Computed values

PBE+U gives Co2OF2 (I4/mmm) a cell volume of 382.0 Å³, a number of atoms in the cell of 20 and a volume per atom of 19.10 Å³.
DFT (r2SCAN) gives KTaCl6 (P312) a cell volume of 257.2 Å³ and a number of formula units Z of 1.